crystal & symmetry & method & remark & result \\
\hline
Cu$_{2}$BeSiS$_{4}$ & No. 82 & HSE & - & total spin moment 0.00 μB/formula unit \\
MnTe & P63/mmc & HSE & other calculations of this phase find no net moment & total spin moment 4.14 μB/formula unit \\
NaRhSe2 & P-3m1 & GGA-PBEsol & - & total magnetic moment per formula unit 0.00 μB \\
RbCuMnI$_{4}$ & No. 82 & r²SCAN+U & - & total spin moment per formula unit 0.00 μB \\
Li$_{8}$B$_{18}$O & No. 12 & r²SCAN & - & total spin moment 0.00 μB per formula unit \\
Ca$_{3}$SnO$_{4}$ & No. 166 & r²SCAN & - & total magnetic moment per formula unit 0.00 μB \\
Rb$_{2}$WO$_{4}$ & No. 12 & HSE & - & total spin moment 0.00 μB per formula unit \\
YNi$_{2}$TaO$_{6}$ & No. 146 & HSE & - & total magnetic moment 0.00 μB per formula unit \\
Zr$_{3}$Ge$_{2}$C$_{2}$ & No. 166 & r²SCAN & - & magnetic moment 0.00 μB per formula unit \\
Tl$_{2}$AgNp$_{2}$Se$_{6}$ & No. 2 & r²SCAN+rVV10 & - & total magnetic moment 0.00 μB per formula unit \\
LaPdGe$_{3}$ & No. 107 & GGA-PBE & - & magnetic moment per formula unit 0.00 μB \\
Li$_{5}$Cu$_{5}$Zn$_{6}$Ga$_{4}$ & No. 82 & r²SCAN & - & net moment 0.00 μB/formula unit \\
CdZn$_{7}$As$_{8}$O$_{28}$ & No. 1 & GGA-PBEsol & - & total magnetic moment 0.00 μB/formula unit \\
Ni$_{5}$Sn & No. 65 & r²SCAN & - & total spin moment per formula unit 1.99 μB \\
YTaF$_{8}$ & No. 7 & r²SCAN+rVV10 & - & total magnetic moment 0.00 μB per formula unit \\
RbNa$_{2}$LiSc$_{4}$O$_{8}$ & No. 194 & HSE & - & total spin moment 0.00 μB/formula unit \\